Calculated properties

At the MVS level, NaMoTl₂F₆ (Fm-3m, cubic) shows a total magnetic moment of 3.00 μB/formula unit.
According to r²SCAN, Li2Ir (P6/mmm) has a total magnetic moment per formula unit of 0.00 μB.
According to r2SCAN+D4, sulfur tetrachloride (C2/m, monoclinic) has a total magnetic moment of 0.00 μB/formula unit.
According to r²SCAN, BaPtO2 (Pnma) has a total magnetic moment of 0.00 μB/formula unit.
According to r²SCAN, Sc₄AsS₄ (I4/m, tetragonal) has a net moment per formula unit of 0.00 μB.
At the r²SCAN level, Co₄HfAl₃ (Im-3m, cubic) (remark: another spin order may be lower) shows a net magnetic moment of 1.04 μB/formula unit.
According to r²SCAN, GeMo₂N₄ (Aea2, orthorhombic) has a total spin moment of 0.00 μB per formula unit.
At the r²SCAN level, Sm₃Ga₅SnO₁₄ (P3, trigonal) (remark: 4f moments left out) shows a magnetic moment of 0.00 μB/formula unit.
According to r²SCAN, Tb2Al (Pnma) (remark: 4f moments left out) has a total magnetic moment of 0.00 μB/formula unit.
At the BEEF-vdW level, UCuSb₂ (P4/nmm, tetragonal) (remark: another spin order may be lower) shows a total magnetic moment of 2.56 μB per formula unit.
At the r²SCAN level, Th₂C₂Bi (C2/c, monoclinic) shows a net magnetic moment of 0.00 μB/formula unit.
At the r2SCAN+rVV10 level, ScSn3Bi5 (P4/nmm) shows a total spin moment per formula unit of 0.00 μB.
At the r²SCAN level, barium zinc pyrophosphate (P-1, triclinic) shows a net moment of 0.00 μB/formula unit.
According to r²SCAN, ZnGa5TiN7 (P1) has a net moment of 0.00 μB per formula unit.
According to r2SCAN+U, CuMnAsO₆ (P-31c, trigonal) has a magnetic moment of 1.00 μB/formula unit.
At the r²SCAN level, Ta3Mo5 (Immm) shows a net magnetic moment of 0.00 μB per formula unit.
According to rVV10, monoclinic CuF2 (P21/c) (remark: in its own antiferromagnetic order) has a net moment of 0.00 μB per formula unit.
According to r2SCAN+rVV10, Os₂OCl₈ (C2/m, monoclinic) has a net magnetic moment per formula unit of 0.00 μB.
At the r2SCAN+U level, Y5V2O12 (P-1) shows a total spin moment per formula unit of 0.00 μB.
According to r²SCAN, VSnSb (Fmmm, orthorhombic) has a magnetic moment per formula unit of 0.00 μB.
According to r2SCAN+rVV10, monoclinic indium vanadate (C2/m, monoclinic) has a total magnetic moment per formula unit of 0.00 μB.
According to r2SCAN+rVV10, Rh₅Bi₈ (P-1, triclinic) has a net magnetic moment of 0.00 μB per formula unit.
At the r²SCAN level, CaO₆ (I-42d, tetragonal) shows a magnetic moment of 0.00 μB per formula unit.
At the r2SCAN+U+rVV10 level, CoTcCl6 (C2/m) shows a net magnetic moment of 0.00 μB/formula unit.